Calculated properties

| Formula | Symmetry | Functional | Result |
|---|---|---|---|
| Sr2YVO6 | C2/m, No. 12 | DFT (r2SCAN) | average partial charge on strontium by Bader partitioning 1.62 e; average partial charge on yttrium by Bader partitioning 2.17 e; average partial charge on vanadium by Bader partitioning 2.41 e; average partial charge on oxygen by Bader partitioning -1.31 e |
| Rb2FeGaSe4 | Fddd, No. 70 | r2SCAN+rVV10 | average partial charge on rubidium by Bader partitioning 0.83 e; average partial charge on iron by Bader partitioning 1.03 e; average partial charge on gallium by Bader partitioning 1.05 e; average partial charge on selenium by Bader partitioning -0.93 e |
| K3PrEr2Se6 | C2/m, No. 12 | r2SCAN+rVV10 | average partial charge on potassium by Bader partitioning 0.80 e; average partial charge on praseodymium by Bader partitioning 1.90 e; average partial charge on erbium by Bader partitioning 1.91 e; average partial charge on selenium by Bader partitioning -1.35 e |
| Ca2CoRu3Si4 | P-4m2, No. 115 | DFT (r2SCAN) | average partial charge on calcium by Bader partitioning 1.42 e; average partial charge on cobalt by Bader partitioning -0.41 e; average partial charge on ruthenium by Bader partitioning -1.14 e; average partial charge on silicon by Bader partitioning 0.25 e |